DFT results

formula	space group	method	density of electronic states g(E) within roughly 0.2 eV on either side of the Fermi level [states/eV per atom]
Mg₄La₂PtAg	No. 38	SCAN+rVV10	0.539
La₂PtCuN	No. 123	hybrid DFT (HSE06)	0.506